| formula | symmetry | theory | result |
|---|---|---|---|
| NiPt6Ru | P4/mmm, #123 | PET-OMat-S (machine-learned potential) | volume of the conventional unit cell (8 atoms) 118.5 Å³; volume per atom 14.81 Å³ |
| Al3Cd7 | C2/m, #12 | PBEsol | unit cell volume (20 atoms) 399.8 Å³ |
| Cu3Ni2 | C2/m, #12 | PBEsol | volume of the unit cell 108.9 Å³; number of atoms in the cell 10 |
| BiLi4K2As | Pmm2, #25 | PBEsol | volume of the conventional unit cell (8 atoms) 204.9 Å³; volume per atom 25.61 Å³ |
| CaAgTl2Br5 | Cmc21, #36 | r²SCAN+rVV10 | cell volume V 1108 Å³; number of formula units Z 4; volume per atom 30.77 Å³ |
| Tl6SeI4 | P4/mnc | BEEF-vdW | unit cell volume 972.4 Å³; number of formula units Z 2 |
| KSnTe2 | I4/mcm | r²SCAN | cell volume (16 atoms) 566.7 Å³ |
| C14 Os2Y | - | BEEF-vdW | unit-cell volume 218.6 Å³; number of atoms in the cell 12 |
| PdCoIn4 | P4/mmm | PBEsol | volume of the unit cell (6 atoms) 121.1 Å³ |
| ordered MoSe1.5Te0.5 | P-3m1, #164 | PBE+D3(BJ) | unit cell volume 248.2 Å³; number of atoms in the cell 12 |
| LaPd3B | Pm-3m | PBEsol | unit cell volume 82.17 Å³; number of atoms in the cell 5 |
| IrRu2Si3 | P4/mmm, #123 | PET-OMat-S (machine-learned potential) | unit-cell volume 77.91 Å³; number of formula units Z 1; volume per atom 12.99 Å³ |
| Sn6SbTe3Se2 | C2/m | r²SCAN+rVV10 | unit cell volume 703.2 Å³; number of atoms in the cell 24 |
| SnCdPb2Se4 | R3m, #160 | r²SCAN | unit cell volume (hexagonal axes) 653.6 Å³; number of atoms in the cell 24 |
| BeNaAs | P63/mmc, #194 | BLYP | cell volume 118.6 Å³; number of atoms in the cell 6 |
| CuAuAsO4 | I-4, #82 | PBEsol | volume of the unit cell 180.2 Å³; number of formula units Z 2 |